Calculated properties

## (XeF$_2$)(N$_2$O$_4$) (P-1)
r2SCAN, with a whole hole results
absorption cross-section at the first N K-edge peak with a full core hole: 6.583 Mb
position of the first N K-edge XANES peak (full core hole): 403.39 eV
first inflection point of the N K-edge with a full core hole: 402.9 eV
position of the most intense feature in the nitrogen K-edge spectrum calculated with a full 1s hole: 403.4 eV